Calculated properties

When triclinic C16H18N4O2 [No. 2] is calculated with r2SCAN+rVV10 shifted to the HSE06 gap, the refractive index extrapolated to infinite wavelength is 1.75, the high-frequency dielectric constant is 3.07, the RI at 589 nm is 1.79, the static electronic birefringence is 0.318, the Δn at 589 nm is 0.353 and the reciprocal dispersive power is 29. When α-PbSnF4 [No. 129] is calculated with r2SCAN+rVV10 shifted to the HSE06 gap, the refractive index extrapolated to infinite wavelength is 1.93, the high-frequency dielectric constant is 3.71, the RI at 589 nm is 1.99, the static electronic birefringence is 0.076, the Δn at 589 nm is 0.094 and the reciprocal dispersive power is 21.